Simulation summary

Compound; Symmetry; Method; Result; measured
Sn7Ce3; #65; r2SCAN meta-GGA; "energy above the convex hull 0.0 meV/atom; cohesive energy 4.10 eV atom⁻¹; DOS at E_F 0.58 per eV per atom; unenhanced Sommerfeld coefficient γ 13.7 mJ/(mol K²); density ρ 7.56 g/cm^3"; Sommerfeld coefficient 309 mJ/(mol K²) (Sn7Ce3 type, low-temperature value, magnetically ordered state)
Mg8RuAu2; Immm; r2SCAN meta-GGA; "energy above the convex hull 58 meV/atom; cohesive energy 2.73 eV atom⁻¹; DOS at E_F 0.34 per eV per atom; unenhanced Sommerfeld coefficient γ 8.8 mJ/(mol K²); density ρ 5.57 g/cm^3; SOC-corrected formation energy -0.299 eV atom⁻¹"; -
Al2Au3Ag; #12; r2SCAN meta-GGA; "energy above the convex hull 72 meV/atom; cohesive energy 3.62 eV atom⁻¹; DOS at E_F 0.27 per eV per atom; unenhanced Sommerfeld coefficient γ 3.84 mJ/(mol K²); density ρ 12.21 g/cm^3; SOC-corrected formation energy -0.248 eV atom⁻¹"; -
La2CuAu3; Pmm2; r2SCAN meta-GGA; "energy above the convex hull 0.0 meV/atom; cohesive energy 4.42 eV atom⁻¹; DOS at E_F 0.65 per eV per atom; unenhanced Sommerfeld coefficient γ 9.18 mJ/(mol K²); density ρ 10.95 g/cm^3; SOC-corrected formation energy -0.767 eV atom⁻¹"; -
In4Ga3Sn2; C2/c; r2SCAN meta-GGA; "energy above the convex hull 87 meV/atom; cohesive energy 2.65 eV atom⁻¹; DOS at E_F 0.39 per eV per atom; unenhanced Sommerfeld coefficient γ 8.28 mJ/(mol K²); density ρ 6.82 g/cm^3; SOC-corrected formation energy 0.088 eV atom⁻¹"; -
Ti2FeSi2; C2/m; r2SCAN meta-GGA; "energy above the convex hull 60 meV/atom; cohesive energy 5.32 eV atom⁻¹; DOS at E_F 0.42 per eV per atom; unenhanced Sommerfeld coefficient γ 5.00 mJ/(mol K²); density ρ 4.94 g/cm^3"; -
La2CuBi4; P-4m2; r²SCAN+rVV10; "energy above the convex hull 10 meV/atom; cohesive energy 4.00 eV atom⁻¹; DOS at E_F 0.42 per eV per atom; unenhanced Sommerfeld coefficient γ 7.00 mJ/(mol K²); density ρ 9.46 g/cm^3; SOC-corrected formation energy -0.756 eV atom⁻¹"; -
BaCu9Si4; I4/mcm; r2SCAN meta-GGA; "energy above the convex hull 0.0 meV/atom; cohesive energy 4.20 eV atom⁻¹; DOS at E_F 0.16 per eV per atom; unenhanced Sommerfeld coefficient γ 5.3 mJ/(mol K²); density ρ 7.05 g/cm^3"; -